1. double perovskite barium yttrium ruthenium oxide: DFT-r2SCAN energy of formation -2.75 eV per atom
2. Ba3Sc2O5Se (space group P4/mmm), p-type carriers: r2SCAN + spin-orbit coupling Seebeck coefficient at 900 K (doping 1e+18 per cm³) 696 μV/K, Seebeck coefficient at 900 K (doping 1e+19 per cm³) 498 μV/K, Seebeck coefficient at 900 K (doping 1e+20 per cm³) 305 μV/K, Seebeck coefficient at 900 K (doping 1e+21 per cm³) 145 μV/K
3. CdAl4As4S (space group R3m): DFT-r2SCAN refractive indices for light polarised (across c) 2.765, refractive indices for light polarised (along c) 2.781
4. Sc3Ir2Cu (space group Cmmm), (100) surface, 6.8 Å film: PET-OMat-S (machine-learned potential) surface energy 1.39 J/m²
5. BaZrCu (space group P4/nmm): BLYP density of states within about 0.2 eV of the Fermi level 1.351 states/eV per atom
6. sodium zinc bromide (Na2ZnBr4) (space group Pnma), temperature: 300 K: r2SCAN+rVV10 frequency below which heat is carried (50%) 24 cm-1, frequency below which heat is carried (90%) 65 cm-1
7. intermetallic Hf2Pt2AlBi (space group I-42d): DFT-r2SCAN electronic permittivity 16.8, ionic permittivity 4.50, refractive index 4.09, birefringence 0.026, reflectance below the gap 0.369, electronic polarisability 25.4 Å³ per formula unit
8. TiCoIr6 (space group P4/mmm): DFT-r2SCAN elastic constant (C11) 589 GPa, elastic constant (C12) 120 GPa, elastic constant (C13) 247 GPa, elastic constant (C33) 470 GPa, elastic constant (C44) 234 GPa, elastic constant (C66) 126 GPa